Simulation summary

In4PBiSb2 (space group R3m) / PET-OMAD-S (machine-learned potential) / volume of the unit cell (hexagonal axes) 789.6 Å³ / number of formula units Z 3
CdPbO2 (space group P21/m, monoclinic) / PBE+D3(BJ) / volume of the unit cell (Z = 2) 152.0 Å³